Simulation summary

[r2SCAN] Nb0.75Mo0.25Pt [Pmma], random alloy: mean atomic volume = 15.9 Å^3/atom
[BEEF-vdW] Mg2MnHf3Ir6 [Immm]: mean atomic volume = 16.3 Å^3/atom
[PET-OMAD-S (machine-learned potential)] CsCl-type strontium telluride: mean atomic volume = 32.4 Å^3/atom
[r2SCAN] Ba3CaFe2Se9 [P3m1] (remark: not the ground state): mean atomic volume = 28.2 Å^3/atom